SrCoRhAs2 (space group I-4m2) / DFT-r2SCAN / quadrupole coupling size (As): 20.8 MHz / highest NQR line (As): 10.4 MHz
K2CaCr2O8·2H2O (space group P-1) / DFT-r2SCAN / quadrupole coupling size (Ca): 1.34 MHz / highest NQR line (Ca): 0.279 MHz / field gradient Vzz (Cr): -1.30 ×10²¹ V/m² / field gradient's asymmetry (Cr): 0.69 / quadrupole coupling size (Cr): 4.72 MHz / highest NQR line (Cr): 2.54 MHz
tetragonal magnesium titanium molybdenum oxide (MgTiMoO6) (space group P42nm) / DFT-r2SCAN / quadrupole coupling size (Ti): 4.72 MHz / highest NQR line (Ti): 0.956 MHz / field gradient Vzz (Mo): -2.50 ×10²¹ V/m² / field gradient's asymmetry (Mo): 0.61 / quadrupole coupling size (Mo): 1.33 MHz / highest NQR line (Mo): 0.375 MHz
orthorhombic sodium lithium silver iodide (Na2LiAgI4) (space group Pmn21) / r²SCAN+rVV10 / quadrupole coupling size (Li): 0.0070 MHz / highest NQR line (Li): 0.0035 MHz / field gradient Vzz (Ag): 0.55 ×10²¹ V/m² / field gradient's asymmetry (Ag): 0.91
tetragonal Sc-Mg-Ag compound Sc2Mg2Ag (space group I4/mmm) / DFT-r2SCAN / quadrupole coupling size (Mg): 0.532 MHz / highest NQR line (Mg): 0.160 MHz / field gradient Vzz (Ag): 1.42 ×10²¹ V/m² / field gradient's asymmetry (Ag): 0.00
CaAu8Zn4 (space group I4/mmm) / DFT-r2SCAN / quadrupole coupling size (Zn): 9.67 MHz / highest NQR line (Zn): 2.75 MHz
trigonal V3Br7Cl (space group P3m1) / r²SCAN+U+rVV10 / quadrupole coupling size (Cl): 7.11 MHz / highest NQR line (Cl): 3.56 MHz
monoclinic Ag2GaSe2S (space group Cc) / DFT-r2SCAN / quadrupole coupling size (S): 8.20 MHz / highest NQR line (S): 4.48 MHz
K2LiAsS4 (space group Fddd) / r²SCAN+rVV10 / quadrupole coupling size (Li): 0.053 MHz / highest NQR line (Li): 0.029 MHz / field gradient Vzz (As): 0.25 ×10²¹ V/m² / field gradient's asymmetry (As): 0.22 / quadrupole coupling size (As): 1.88 MHz / highest NQR line (As): 0.948 MHz
Ca2MgWO6 (space group P21/c) / DFT-r2SCAN / quadrupole coupling size (Mg): 1.28 MHz / highest NQR line (Mg): 0.370 MHz / field gradient Vzz (W): -3.44 ×10²¹ V/m² / field gradient's asymmetry (W): 0.45
CaAu4Zn2 (space group I4/mmm) / DFT-r2SCAN / quadrupole coupling size (Zn): 0.518 MHz / highest NQR line (Zn): 0.155 MHz
tetragonal rubidium sodium indium bromide (Rb2NaInBr6) (space group I4/m) / r²SCAN+rVV10 / quadrupole coupling size (Na): 0.882 MHz / highest NQR line (Na): 0.441 MHz / field gradient Vzz (In): 1.89 ×10²¹ V/m² / field gradient's asymmetry (In): 0.00 / quadrupole coupling size (In): 35.2 MHz / highest NQR line (In): 5.87 MHz